La6IrO12 (R-3), +2.4% uniaxial strain along [0001]
functional: GGA-PBEsol
lowest optical-branch frequency at the BZ center (negative for an imaginary mode): 83.91 cm⁻¹

ScPtC2 (P4/nmm)
functional: PET-OMat-S (machine-learned potential)
volume per atom: 12.5 A^3/atom

Cs2KSb2 (C2/c)
functional: HSE
largest magnitude of the magnetisation integrated over one Sb-centred atomic sphere: 0.15 μB

Cd0.104Zn0.896S (P63mc), chemically disordered alloy
functional: HSE
theoretical electronic band gap Eg with SOC included: 3.27 eV
theoretical band-gap bowing: 0.77 eV

GaAl4Sb5 (Imm2), magnesium-for-aluminum substitution, Wyckoff position 4d (0, 0.2, 0.0), growth conditions most favorable for the defect
functional: r2SCAN+rVV10 with HSE06 band edges
E_f(q = 0, EF = E_VBM): 0.94 eV
E_f(q = -1, EF = E_VBM): 0.97 eV

FePt2 (Cmcm), (131) surface, ending in FePt2 over FePt2
functional: r²SCAN
sphere-integrated magnetic moment of the topmost platinum atoms: 0.34 μB
sphere-integrated magnetic moment of the topmost iron atoms: 3.46 μB

CsGa3 (I-4m2)
functional: r²SCAN
F_vib(50 K): 21 meV per atom
F_vib(100 K): 14 meV per atom
F_vib(200 K): -13 meV per atom
F_vib(298 K): -51 meV per atom
F_vib(600 K): -213 meV per atom
F_vib(1000 K): -488 meV per atom

Sr3Au2Ge2 (C2/m)
functional: r²SCAN
remark: metallic, and in good metals electrons carry most of the heat
B/G ratio: 2.03
longitudinal elastic wave velocity (vl): 3.36 km/s
vt: 1.83 km/s
average sound velocity: 2.04 km/s
Debye temperature θD: 201 K
κL,min: 0.43 W/m·K

PrRh2Pb (Fm-3m)
functional: r²SCAN
formation energy from the elements: -0.46 eV per atom

In4GaAlSb6 (P3m1), neutral antimony monovacancy (site 4 of 6), 36-atom cell, chemical potentials of the pure elements
functional: GGA-PBEsol
remark: doubtful
E_form: 2.35 eV

WCuPtNi (I-4m2)
functional: optB86b-vdW
theoretical Eg: 0.00 eV

Sr2LuO3F (P4/nmm), in the unit cell of Sr2ScO3F
functional: optPBE-vdW
theoretical Eg: 2.95 eV